r2SCAN+rVV10 and r2SCAN run on C2H10As2N2O4 (No. 15) finished: frequency ω of the strongest infrared-active mode = 2647 1/cm, maximum IR mode intensity = 6042 km/mol, summed IR intensity ΣI_IR = 18472 km/mol, highest infrared-active longitudinal optical mode frequency = 3127 1/cm
r2SCAN+U and HSE06 run on GaMoO3 (No. 15) finished: frequency ω of the strongest infrared-active mode = 620 1/cm, maximum IR mode intensity = 567 km/mol, summed IR intensity ΣI_IR = 3376 km/mol, highest infrared-active longitudinal optical mode frequency = 806 1/cm
r2SCAN+U and HSE06 run on Co(BF4)F (No. 15) finished: frequency ω of the strongest infrared-active mode = 1022 1/cm, maximum IR mode intensity = 792 km/mol, summed IR intensity ΣI_IR = 2749 km/mol, highest infrared-active longitudinal optical mode frequency = 1150 1/cm
r²SCAN run on LiSr2Al(CN2)4 (No. 15) finished: frequency ω of the strongest infrared-active mode = 2124 1/cm, maximum IR mode intensity = 11024 km/mol, summed IR intensity ΣI_IR = 16283 km/mol, highest infrared-active longitudinal optical mode frequency = 2267 1/cm
r2SCAN+U and HSE06 run on Sc7V9O24 (P1) finished: frequency ω of the strongest infrared-active mode = 409 1/cm, maximum IR mode intensity = 3366 km/mol, summed IR intensity ΣI_IR = 40056 km/mol, highest infrared-active longitudinal optical mode frequency = 738 1/cm
r2SCAN+U and HSE06 run on Mn2O(PO4) (No. 62) finished: frequency ω of the strongest infrared-active mode = 943 1/cm, maximum IR mode intensity = 988 km/mol, summed IR intensity ΣI_IR = 6443 km/mol, highest infrared-active longitudinal optical mode frequency = 1208 1/cm
r2SCAN and PBEsol+U run on Ag2FeSnS4 (No. 121) finished: frequency ω of the strongest infrared-active mode = 315 1/cm, maximum IR mode intensity = 639 km/mol, summed IR intensity ΣI_IR = 1472 km/mol, highest infrared-active longitudinal optical mode frequency = 334 1/cm
r2SCAN and PBEsol+U run on NiCr2S4 (C2/m) finished: frequency ω of the strongest infrared-active mode = 229 1/cm, maximum IR mode intensity = 792 km/mol, summed IR intensity ΣI_IR = 2205 km/mol, highest infrared-active longitudinal optical mode frequency = 386 1/cm
r²SCAN run on Ca2InSbO6 (P21/c) finished: frequency ω of the strongest infrared-active mode = 398 1/cm, maximum IR mode intensity = 991 km/mol, summed IR intensity ΣI_IR = 7208 km/mol, highest infrared-active longitudinal optical mode frequency = 726 1/cm
r2SCAN+U and HSE06 run on TaMo2O8 (No. 8) finished: frequency ω of the strongest infrared-active mode = 659 1/cm, maximum IR mode intensity = 4697 km/mol, summed IR intensity ΣI_IR = 17229 km/mol, highest infrared-active longitudinal optical mode frequency = 1030 1/cm
r²SCAN run on MgZnS2 (No. 156) finished: frequency ω of the strongest infrared-active mode = 366 1/cm, maximum IR mode intensity = 459 km/mol, summed IR intensity ΣI_IR = 1334 km/mol, highest infrared-active longitudinal optical mode frequency = 416 1/cm
r²SCAN run on Zn2Ta2O7 (No. 15) finished: frequency ω of the strongest infrared-active mode = 606 1/cm, maximum IR mode intensity = 1899 km/mol, summed IR intensity ΣI_IR = 9885 km/mol, highest infrared-active longitudinal optical mode frequency = 968 1/cm
r²SCAN run on LaEr3S6 (No. 11) finished: frequency ω of the strongest infrared-active mode = 184 1/cm, maximum IR mode intensity = 1273 km/mol, summed IR intensity ΣI_IR = 4942 km/mol, highest infrared-active longitudinal optical mode frequency = 348 1/cm
r²SCAN run on rhombohedral sodium niobium oxide (No. 161) finished: frequency ω of the strongest infrared-active mode = 557 1/cm, maximum IR mode intensity = 2756 km/mol, summed IR intensity ΣI_IR = 8625 km/mol, highest infrared-active longitudinal optical mode frequency = 858 1/cm
r²SCAN run on AgCu2VSe4 (No. 111) finished: frequency ω of the strongest infrared-active mode = 340 1/cm, maximum IR mode intensity = 141 km/mol, summed IR intensity ΣI_IR = 252 km/mol, highest infrared-active longitudinal optical mode frequency = 344 1/cm
r2SCAN+rVV10 and r2SCAN run on P2TeS6 (No. 146) finished: frequency ω of the strongest infrared-active mode = 539 1/cm, maximum IR mode intensity = 1882 km/mol, summed IR intensity ΣI_IR = 6181 km/mol, highest infrared-active longitudinal optical mode frequency = 596 1/cm